DFT results

We ran DFT-r2SCAN on Sr2GaNbO6 in I4/m and found that its E above hull is 0.0 meV atom⁻¹, its E_coh per atom is 5.97 eV/atom and its crystallographic density D_x is 5.87 g/cm^3.
When holes in BaSr(SeO3)2 in R-3 is calculated with r2SCAN + spin-orbit coupling, the maximum PF/τ at 300 K is 8.5 ×10¹⁰ W/(m K² s), the maximum PF/τ at 600 K is 17 ×10¹⁰ W/(m K² s) and the maximum PF/τ at 900 K is 20 ×10¹⁰ W/(m K² s).